RbCoVCl6 in C2 / r2SCAN+U+rVV10 / electron mass (at 2° from the normal to the bc plane): 7.0 m_e / electron mass (along b): 10 m_e
BiHf4S3 in P-6m2, spin-orbit: if heavy / the Boltzmann equation for a metal (r2SCAN, scaled by Ziman's formula, with PBEsol's spin-orbit correction) / phonon-limited resistivity at 77 K by Ziman's formula in r2SCAN, with any correction for spin-orbit coupling: 12.56 μΩ cm